We ran DFT (PBEsol) on monoclinic Ta<sub>3</sub>Hf<sub>2</sub>Sb<sub>4</sub> in Cm, no. 8 and found that its unit-cell volume (Z = 2) is 387.2 Å³ and its volume per atom is 21.51 Å³.

When Rb3NbO8 in I-42m is calculated with DFT (PBE), the unit cell volume is 425.8 Å³ and the number of formula units Z is 2.

We ran PET-MAD-S 1.6 (machine-learned potential) on orthorhombic GaAl<sub>3</sub>Rh<sub>4</sub>Y<sub>2</sub> in Amm2, no. 38 and found that its unit-cell volume is 353.3 Å³ and its number of formula units Z is 2.

We ran r2SCAN meta-GGA on hexagonal Ir<sub>2</sub>Gd in P6<sub>3</sub>/mmc, no. 194 and found that its conventional cell volume (Z = 4) is 216.1 Å³.

When 15R-SiC in R3m is calculated with DFT (PBE), the volume of the conventional unit cell (hexagonal axes, 30 atoms) is 314.9 Å³.

When trigonal Ga<sub>3</sub>InTe<sub>3</sub>Se in P3m1, no. 156 is calculated with rVV10, the cell volume V is 252.3 Å³, the number of formula units Z is 1 and the volume per atom is 31.53 Å³.

When tetragonal NbNO in I4<sub>1</sub>md, no. 109 is calculated with SevenNet-l3i5+D3(BJ) (machine-learned potential), the unit cell volume (12 atoms) is 160.7 Å³.

We ran MACE-MPA-0 (machine-learned potential) on monoclinic NbTaAgLiO<sub>6</sub> in C2, no. 5 and found that its unit-cell volume (20 atoms) is 275.0 Å³ and its volume per atom is 13.75 Å³.